Within DFT (r2SCAN), ZnSeO₃ (No. 61) (evaluated at temperature T = 600 K) is found to have a phononic part of the thermal conductivity for heat flow along the crystallographic a axis of 1.8 W m⁻¹ K⁻¹, a lattice thermal conductivity κl in the b direction of 1.5 W m⁻¹ K⁻¹ and a lattice thermal conductivity along [001] of 1.0 W m⁻¹ K⁻¹.
BaSr2SiO5 (Fmmm) was studied in DFT (PBEsol), where its average electronic part of the relative permittivity equals 3.685 and its orientationally averaged refractive index in the long-wavelength limit equals 1.919.
Within r2SCAN+rVV10, a hexagonal NdGa₂ (0001)/γ-Sr₂GeSe₄ (100) junction (remark: this method failed a lab check: work of separation) is found to have an interfacial work of separation of 2.05 J/m².
Within DFT (r2SCAN), the Ir-Ni-Ag compound IrNi₄Ag₃ (No. 156) is found to have a magnetization M of 0.44 μB/atom.
Li₄Mn₂As₃ (lithium manganese arsenide) (No. 44) (double counting: fixed, bands: r2scan, kelvin: 600, wavelength: 5000) was studied in r2SCAN+DMFT at 600 K with no U on the anions and a fixed double counting, where its paramagnetic gap from the DMFT optics calculation equals 0.0 eV, its R(5000 nm) from DMFT equals 71 %, its α(5000 nm) from DMFT equals 14.3 per μm, its DMFT optical spectral weight below 0.5 eV relative to band theory equals 45 %, its DMFT solar absorptance of a flat surface equals 63 % and its visible light transmittance of a 10 nm metal film (DMFT) equals 48 %.
Fe2Pd2Pt (Immm) was studied in DFT (r2SCAN), where its Vzz at the Fe nucleus equals -2.02 ×10²¹ V/m², its Fe-site field-gradient asymmetry parameter equals 0.21, its Vzz at the Pd nucleus equals 4.32 ×10²¹ V/m², its size of the Pd NMR quadrupolar coupling CQ equals 69.0 MHz and its highest nuclear quadrupole resonance frequency of palladium equals 20.7 MHz.
Within DFT (r2SCAN), the U-Cu compound UCu₅ (No. 216) is found to have an abs(m_spin) on U (SOC) of 1.97 μB.
Within DFT (r2SCAN), Sr₅Ge₅Si₂ (No. 12) is found to have an Im ε_inter at ħω = 3 eV of 11 and an Im ε_inter at ħω = 5 eV of 6.4.
Within DFT (r2SCAN), Ti3P-type Nb₃Si(001) (No. 86) (top layer Nb, then Nb and NbSi) is found to have a displacement of surface niobium atoms away from the middle of the slab of -0.09 Å.
V₃SIBr₆ (No. 8) was studied in r2SCAN+U+rVV10, where its on-site magnetic moment m_S equals -0.11 μB and its on-site magnetic moment m_I equals -0.04 μB.
Within r2SCAN+rVV10 with HSE06 band edges, Se vacancy in HgCd2Se3 (Cc) (site 4a at 0.37 0.42 0.12, in the growth that favours it most) (remark: further charges may be stable) is found to have a formation energy with the Fermi level at midgap of 1.17 eV.
Ce₃TiSb₅ (cerium titanium antimonide) (No. 193) was studied in r2SCAN+rVV10, where its volume-normalized absorption cross section of a small nanosphere in water (400–700 nm) equals 14 μm²/μm³ and its volume-normalized absorption cross section of a small nanosphere in water (700–1350 nm) equals 4.7 μm²/μm³.
Within MEAM (force field), hcp Co (No. 194) is found to have a G_Hill of 84.38 GPa, a Hill Young's modulus EH of 221.3 GPa, an elastic modulus C11 of 323.0 GPa, an elastic modulus C12 of 140.4 GPa, an elastic modulus C13 of 122.8 GPa and an elastic modulus C33 of 339.3 GPa. As measured, it has a shear modulus of 79 GPa, a Young's modulus of 211 GPa (modulus in tension), a C11 of 307 GPa (hexagonal, single crystal, 298 K, adiabatic), a C12 of 165 GPa (single crystal, 298 K), a C13 of 103 GPa (hexagonal, single crystal, 298 K, adiabatic) and a C33 of 358.1 GPa (hcp, single crystal, 298 K, adiabatic).
the Yb-Pd-Sn compound YbPdSn₂ (No. 63) was studied in DFT (r2SCAN), where its ρ × λ (worst axis) equals 18.0 ×10⁻¹⁶ Ω m².
YRhCuSi₂ (yttrium rhodium copper silicide) (No. 119) was studied in DFT (r2SCAN), where its plasma energy ħω_p equals 4.98 eV, its Fermi-surface rms average of vF equals 5.01 ×10⁵ m/s, its product of electrical resistivity ρ and carrier mean free path λ equals 11.1 ×10⁻¹⁶ Ω m², its lowest free-carrier plasma energy equals 4.31 eV, its ωp,max equals 6.10 eV and its ρ × λ (best axis) equals 7.82 ×10⁻¹⁶ Ω m².
YMgPt₂P₂ (yttrium magnesium platinum phosphide) (No. 194) was studied in DFT (r2SCAN), where its density of electronic states at εF equals 0.31 per eV per atom.
the Li-Pb-Bi compound LiPbBi (No. 129) was studied in PET-OMAD-S+D3(BJ) (machine-learned potential), where its bulk modulus B equals 43 GPa.
Within DFT (r2SCAN), the Co-Rh-Ga compound Co₅RhGa₆ (No. 65) is found to have a mean atoms-in-molecules (AIM) basin volume for Co of 12.0 Å^3, a mean atoms-in-molecules (AIM) basin volume for Rh of 16.1 Å^3 and a mean atoms-in-molecules (AIM) basin volume for Ga of 11.4 Å^3.
Within DFT (r2SCAN), Ba₃AgPdO₆ (barium silver palladium oxide) (No. 167) is found to have an Ag 4d contribution to N(EF) in states per eV per Ag atom of 1.08, a Ba 5d contribution to N(EF) in states per eV per Ba atom of 0.042, a Pd 4d contribution to N(EF) in states per eV per Pd atom of 0.28 and an O 2p contribution to N(EF) in states per eV per O atom of 0.41.
Within r2SCAN+rVV10, Ba₂GaGeTe₅ (No. 36) is found to have a size of the Ge NMR quadrupolar coupling CQ of 29.7 MHz and a highest nuclear quadrupole resonance frequency of germanium of 4.95 MHz.
HfGeVO6 (P42nm) was studied in r2SCAN+U, where its spacing between the uppermost valence band and the next one of like spin equals 0.32 eV.
the Ti-Nb-Mo compound TiNb₁₄Mo (No. 65) was studied in DFT (r2SCAN), where its crystallographic density Dx equals 8.43 g/cm^3.
KBa₄As₃O (No. 140) was studied in DFT (r2SCAN), where its r2SCAN Eg w/o SOC equals 1.48 eV.
Within DFT (r2SCAN), the Y-Ni-Cu compound Y₂NiCu₂ (No. 12) is found to have a theoretical bandgap energy of 0.00 eV.
Co2S3 (R-3) was studied in hybrid DFT (HSE06), where its theoretical bandgap energy equals 0.00 eV.
K₃La₃ZrO₈ (potassium lanthanum zirconium oxide) (No. 166) was studied in DFT (r2SCAN), where its electron DOS mass mde equals 0.89 mₑ, its electron effective density of states (Nc) at 300 K equals 2.1e+19 cm⁻³, its gap to the next-higher conduction band equals 0.22 eV, its effective hole mass equals 1.9 mₑ, its valence-band density-of-states effective mass equals 3.7 mₑ and its effective valence band density of states (300 K) equals 1.8e+20 cm⁻³.
SrNi₂C₂ (strontium nickel carbide) (No. 55) was studied in DFT (r2SCAN), where its theoretical bandgap energy equals 0.00 eV.
K₃Sc₂USe₆ (potassium scandium uranium selenide) (No. 12) was studied in r2SCAN+rVV10, where its convex hull distance ΔE_hull equals 13 meV per atom, its E_coh equals 4.58 eV/atom and its crystallographic density Dx equals 4.66 g/cm^3.
Within r2SCAN+U, Cr₂O₅ (chromium oxide) (No. 19) is found to have a T_ord (mean field) of 910 K, a paramagnetic Curie temperature θp of 910 K, a magnon energy bandwidth of 408 meV, a quadratic spin-wave dispersion coefficient of 108 meV Å² and an exchange stiffness constant Aex of 0.90 pJ/m. Experiment gives Cr2O5 (phase not stated) a Curie-Weiss temperature of -140 K.
MgHgTe2 (P3m1) (at 1 GPa) was studied in HSEsol, where its theoretical direct band gap equals 0.978 eV.
Within DFT (r2SCAN), the Mg-Cu-Ag-Al compound Mg₄Cu₃AgAl₄ (No. 10) is found to have an E_form of -0.19 eV/atom.
Within DFT (r2SCAN), the Cr-Fe compound CrFe₂ (No. 139) is found to have an unscreened intraband plasma energy of 4.04 eV, a lowest principal unscreened plasma frequency of 3.59 eV, a lowest plasmon energy of 7.06 eV, an absorptance averaged over the solar spectrum in the opaque limit of 43 %, a visible light transmission (VLT) through a 10 nm film of 18 % and a spectral width of the hyperbolic regime of 0.00 eV.